| Formula | Theory | Remark | Vibrational entropy at 300 K [k_B per atom] | Zero-point energy [meV per atom] |
|---|---|---|---|---|
| tantalum gallium oxide glass (Ga/(Ta+Ga) = 0.35) | r²SCAN+rVV10 | a learned potential made the glass | 2.47 | 71.8 |
| silicon boron calcium oxide glass (B/(Si+B+Ca) = 0.21, Ca/(Si+B+Ca) = 0.08) | r²SCAN+rVV10 | a learned potential made the glass; the cells have voids | 1.74 | 107 |